Computed values

* AcSbTe3Se in P4/nmm: r2SCAN+rVV10 atomic volume 31 Å3/atom
* KSiBH6 in R3m: r2SCAN atomic volume 13 Å3/atom